Calculated properties

Compound & Symmetry & Method & Depth of the other spin channel's band edge below the valence band maximum [eV] & Width of the fully spin-polarized energy window above the CBM [eV] \\
\hline
triclinic Cl8Hg2Pu & P-1 & r2SCAN+rVV10 & 0.14 & 1.09 \\
orthorhombic CeCl6Cs2In & Pmmn & r2SCAN+U & 0.62 & 0.84 \\
trigonal O8PdRe2 & P-3 & r2SCAN+rVV10 & 0.74 & 1.39 \\
orthorhombic lithium chromate(V) & P212121 & r2SCAN+U & 2.32 & 0.94 \\
Cs3Sr2US6 & C2/m & r2SCAN+rVV10 & 0.64 & 0.42 \\
monoclinic Br6CsKPu & Cc & r2SCAN+U & 0.14 & 1.19 \\
triclinic C8H7EuO9S & P-1 & r2SCAN+rVV10 & 0.09 & 3.16 \\
monoclinic MoO6WZn2 & P21/c & r2SCAN+U & 2.02 & 0.60 \\
triclinic CrLi4O12Te2V & P1 & r²SCAN & 1.50 & 0.00 \\
triclinic C30H30CoN4O10 & P-1 & r2SCAN+rVV10 & 0.30 & 0.19 \\
orthorhombic CrSe3Th & Pnma & r²SCAN & 0.81 & 0.55 \\
tetragonal BaP2S8U & P42/mbc & r2SCAN+rVV10 & 0.66 & 0.88 \\
orthorhombic BaCCuF2O3 & Pbcm & r²SCAN & 0.32 & 3.63 \\
LaMnFeO5 & Pbam & r2SCAN+U & 0.66 & 0.69 \\
triclinic C23H24Cl2CoN5O2P & P1 & r2SCAN+rVV10 & 0.49 & 0.35 \\
tetragonal Br5Cs3Fe & I4/mcm & r2SCAN+U+rVV10 & 0.46 & 1.17 \\
tetragonal CrInO6Ta & P42nm & r2SCAN+U & 0.31 & 1.77 \\
triclinic Cr2F12Mg & P-1 & r2SCAN+U+rVV10 & 1.48 & 0.88 \\
monoclinic C12H16Br2CuN8 & C2/c & r2SCAN+rVV10 & 0.42 & 2.18 \\
monoclinic Bi2CeLi3Se6 & C2/m & r²SCAN & 0.96 & 0.23 \\
triclinic Li6MnO24P6V3 & P1 & r2SCAN+U & 1.76 & 0.99 \\